DFT results

According to r²SCAN+rVV10, SbSF (Pnma, #62) has a unit cell volume (Z = 4) of 230.2 Å³. At the GGA-PBEsol level, WN (tungsten mononitride) (P6$_3$mc, #186) shows a unit cell volume of 46.27 Å³ and a number of atoms in the cell of 4.